Calculated properties

r²SCAN+rVV10 gives Br2Eu (P-3m1, trigonal) an effective DOS N_v (T = 300 K) of 2.2e+21 per cm³ and a splitting between the top valence band and the next same-spin band of 0.00 eV.
r²SCAN+U predicts that Mn5O8Sn (P1, triclinic) has an effective DOS N_v (T = 300 K) of 5.5e+20 per cm³, a splitting between the top valence band and the next same-spin band of 0.01 eV and a depth of the opposite-spin valence-band top below the VBM of 0.00 eV.
r²SCAN+U gives hexagonal MnO3Tm (P6_3cm, hexagonal) an effective DOS N_v (T = 300 K) of 3.1e+20 per cm³, a splitting between the top valence band and the next same-spin band of 0.00 eV and a depth of the opposite-spin valence-band top below the VBM of 0.49 eV.
r²SCAN gives KLiPuO3 (P21/m) an effective DOS N_v (T = 300 K) of 2.2e+20 per cm³, a splitting between the top valence band and the next same-spin band of 0.22 eV and a depth of the opposite-spin valence-band top below the VBM of 2.19 eV.
r²SCAN predicts that CaGd4N4O (I4/m, tetragonal) has an effective DOS N_v (T = 300 K) of 8.4e+18 per cm³, a splitting between the top valence band and the next same-spin band of 0.12 eV and a depth of the opposite-spin valence-band top below the VBM of 0.83 eV.
r²SCAN+rVV10 predicts that CsRbEu2Sb2 (P4mm) has an effective DOS N_v (T = 300 K) of 5.2e+21 per cm³, a splitting between the top valence band and the next same-spin band of 0.00 eV and a depth of the opposite-spin valence-band top below the VBM of 1.09 eV.
r²SCAN gives AmO8Sr6 (Fm-3m, cubic) an effective DOS N_v (T = 300 K) of 7.1e+19 per cm³, a splitting between the top valence band and the next same-spin band of 0.46 eV and a depth of the opposite-spin valence-band top below the VBM of 1.66 eV.
r²SCAN+rVV10 gives BiNp3Rb4S8 (R-3m, rhombohedral) an effective DOS N_v (T = 300 K) of 9.5e+19 per cm³, a splitting between the top valence band and the next same-spin band of 0.00 eV and a depth of the opposite-spin valence-band top below the VBM of 2.02 eV.
r²SCAN+U+rVV10 predicts that KVCl4 (I-4) has an effective DOS N_v (T = 300 K) of 4.6e+20 per cm³, a splitting between the top valence band and the next same-spin band of 0.08 eV and a depth of the opposite-spin valence-band top below the VBM of 1.63 eV.
r²SCAN+rVV10 gives GdDyCCl2 (P3m1) an effective DOS N_v (T = 300 K) of 3.7e+20 per cm³, a splitting between the top valence band and the next same-spin band of 0.00 eV and a depth of the opposite-spin valence-band top below the VBM of 0.07 eV.
r²SCAN+U gives Rb2Co3F8 (C2/m) an effective DOS N_v (T = 300 K) of 4.1e+20 per cm³, a splitting between the top valence band and the next same-spin band of 0.03 eV and a depth of the opposite-spin valence-band top below the VBM of 0.69 eV.
r²SCAN+U predicts that O4TiV (P2_1/c, monoclinic) has an effective DOS N_v (T = 300 K) of 6.1e+20 per cm³, a splitting between the top valence band and the next same-spin band of 0.00 eV and a depth of the opposite-spin valence-band top below the VBM of 1.23 eV.
r²SCAN+U predicts that NiTiO3 (P1) has an effective DOS N_v (T = 300 K) of 2.2e+20 per cm³, a splitting between the top valence band and the next same-spin band of 0.32 eV and a depth of the opposite-spin valence-band top below the VBM of 0.25 eV.
r²SCAN gives NpO12Yb6 (R-3, rhombohedral) an effective DOS N_v (T = 300 K) of 1.1e+21 per cm³, a splitting between the top valence band and the next same-spin band of 0.00 eV and a depth of the opposite-spin valence-band top below the VBM of 0.34 eV.
r²SCAN+U gives MgMnO12V5 (P1, triclinic) an effective DOS N_v (T = 300 K) of 2.8e+20 per cm³, a splitting between the top valence band and the next same-spin band of 0.39 eV and a depth of the opposite-spin valence-band top below the VBM of 2.59 eV.
r²SCAN+rVV10 predicts that As2Eu2KRb (P4mm, tetragonal) has an effective DOS N_v (T = 300 K) of 4.7e+21 per cm³, a splitting between the top valence band and the next same-spin band of 0.00 eV and a depth of the opposite-spin valence-band top below the VBM of 1.28 eV.